Calculated properties

[r2SCAN+rVV10 with HSE06 band edges] trigonal Pr2O2Se(0001)/tetragonal CuBS2(110) interface (remark: 4f levels left out): valence band step from the substrate to the film = -0.15 eV, conduction band step from the substrate to the film = 0.12 eV
[DFT-r2SCAN] InNbS2 [P6_3/mmc, hexagonal]: ρλ product along the least favorable axis = 53.6 ×10⁻¹⁶ Ω m²
[r2SCAN+rVV10] K3NdBi2Se6 [C2/m, monoclinic]: electron occupation of the 4p subshell per selenium atom = 4.8, occupied Se 4p band centre relative to the VBM = -1.42 eV
[r2SCAN+U] K2MnSn3O8 [R3m]: electron occupation of the 3p subshell per potassium atom = 6.0, occupied K 3p band centre relative to the VBM = -13.32 eV, electron occupation of the 3d subshell per manganese atom = 5.2, occupied Mn 3d band centre relative to the VBM = -2.37 eV, electron occupation of the 5s subshell per tin atom = 0.7, occupied Sn 5s band centre relative to the VBM = -7.45 eV
[DFT-PBEsol] MgPb4Zn2Te7 [Imm2, orthorhombic] (remark: doubtful: the gap is so narrow that the bands may be inverted): me* = 1.04 mₑ
[DFT-HSE06] ZnAl2S4 [I-4, tetragonal]: calculated energy gap = 4.29 eV; vs measured: ZnAl2S4 (layered hexagonal): band gap = 4.36 eV
[r2SCAN + SOC] CuZn2AlTe4 [I-42m, tetragonal], negative charge carriers (e⁻): Seebeck coefficient α for a doping density of 1e+18/cm³ at 300 K = -272 uV/K, Seebeck coefficient α for a doping density of 1e+19/cm³ at 300 K = -146 uV/K, Seebeck coefficient α for a doping density of 1e+20/cm³ at 300 K = -73 uV/K, Seebeck coefficient α for a doping density of 1e+21/cm³ at 300 K = -49 uV/K
[DFT-HSE06] HfTiO4 [P21212]: calculated direct band gap = 4.34 eV
[r2SCAN+rVV10] Cs4HgCdSn2 (1-10) surface [P-1, triclinic]: specific surface energy = 0.26 J/m2
[r2SCAN with HSE06 band edges] Ni2Si on top of Si(100), with Zn segregation (remark: this method failed its lab check): ΦBn = 0.58 eV, ΦBp = 0.54 eV
[HSE06 + SOC] ordered Mg0.5Hg0.5Te [Pmn2_1, orthorhombic]: σaa/τ at zero doping and T = 600 K = 6.5e-05 ×10¹⁸ per Ω m s, σaa/τ at zero doping and T = 900 K = 0.0048 ×10¹⁸ per Ω m s, σb/τ (undoped, 600 K) = 4e-05 ×10¹⁸ per Ω m s, σb/τ (undoped, 900 K) = 0.0030 ×10¹⁸ per Ω m s, relaxation-time-normalized electrical conductivity of the undoped crystal parallel to the c axis at 600 K = 4.2e-05 ×10¹⁸ per Ω m s, relaxation-time-normalized electrical conductivity of the undoped crystal parallel to the c axis at 900 K = 0.0032 ×10¹⁸ per Ω m s
[DFT-r2SCAN] ferroelectric LiNbO3 [R3c]: mass per unit volume = 4.64 g/cc, energy above the convex hull of competing phases = -27 meV per atom, cohesion energy = 6.10 eV atom⁻¹; vs measured: density = 4.7 g/cm³ (point group 3m, single crystal)
[r2SCAN+rVV10] Rb4CaBr6 (10-11) surface [R-3c, rhombohedral], outermost layer Br, subsurface 2 Rb, from the bulk band edges: surface ionization energy = 5.98 eV
[DFT-r2SCAN] Ba7CaIr2O12 [R32, rhombohedral]: E_hull = 8 meV per atom, cohesion energy = 5.38 eV atom⁻¹, mass per unit volume = 7.07 g/cc, ΔHf (incl. SOC) = -2.454 eV atom⁻¹
[DFT-r2SCAN] TiNb6Mo [Cmmm]: unsigned quadrupole coupling constant (QCC) of Mo = 0.485 MHz, highest-frequency Mo NQR line = 0.131 MHz
[SCAN+rVV10] ZrIn2Zn [I4/mmm, tetragonal]: E_f = -0.29 eV atom⁻¹
[DFT-r2SCAN] LuTa0.35Nb0.65O4 [C2/c, monoclinic], random solid solution: mean nearest-neighbour Nb–O distance = 1.89 angstrom, mean nearest-neighbour Ta–O distance = 1.90 angstrom
[DFT-r2SCAN] HfTa2Nb3 [P4/mmm, tetragonal]: N_5d(EF) of Hf in states/(eV·Hf atom) = 1.51, N_5d(EF) of Ta in states/(eV·Ta atom) = 1.19, N_4d(EF) of Nb in states/(eV·Nb atom) = 1.40
[r2SCAN with HSE06 band edges] Y3ScO6 [Cmc2_1, orthorhombic], F_O center, site 8b at 0.16 0.01 0.27 (remark: further charges may be stable): number of singly occupied orbitals in the +1 charge state = 0.00, number of singly occupied orbitals in the 0 charge state = 1
[r2SCAN+rVV10] K3CeBi2S6 [C2/m]: magnetic moment = 0.08 μB per atom
[r2SCAN+U] Mn3Cr3O8 [C2/m, monoclinic], at 300 K: heat-carrier mean free path (median) = 100 nm, median group speed of heat-conducting phonon modes = 3.7 km/s, thermal-conductivity-weighted median phonon lifetime = 24 ps
[DFT-r2SCAN] LaMg2H7 [P41212] (remark: signs depend on the cell's orientation): electronic contribution to the Pockels coefficient r41 = 0.00 pm/V
[r2SCAN+rVV10] Sn2SbO6 [P4_2/mnm, tetragonal]: lowest principal plasma energy = 2.46 eV, intermediate principal plasma energy normalized to the largest = 1, total solar absorptance of a smooth, flat surface = 74 %, luminous transmittance in daylight (10 nm film) = 79 %, localised surface plasmon Q factor (−ε1/ε2) for 633 nm light = 0.00, 633 nm reflectivity = 16 %
[DFT-r2SCAN] Li2NpMoO6 [R3, rhombohedral]: E_hull = 145 meV per atom, cohesion energy = 5.61 eV atom⁻¹, mass per unit volume = 6.45 g/cc, ΔHf (incl. SOC) = -2.591 eV atom⁻¹